First-principles data

compound  space group  functional  result
CaLaY2Sb4  P2/m  r²SCAN+rVV10  density of states at the Fermi energy 0.40 per eV per atom
orthorhombic Cu2ZnTiS2Se2  Fmm2  BEEF-vdW  lowest Γ-point phonon frequency excluding acoustic modes (imaginary reported as negative) 61.12 cm⁻¹
orthorhombic KBeMnS3  Cmcm  r2SCAN meta-GGA  hull distance 13 meV per atom; atomisation energy per atom 3.97 eV per atom; ρ_calc 2.71 g/cm^3
tetragonal Cs3MnF6  I4/mmm  r²SCAN+U  effective density of states at the valence band edge at 300 K 3.6e+20 cm^-3; VB1–VB2 splitting in the spin channel of the VBM 1.91 eV; separation of the valence-band edges of the two spin channels 2.36 eV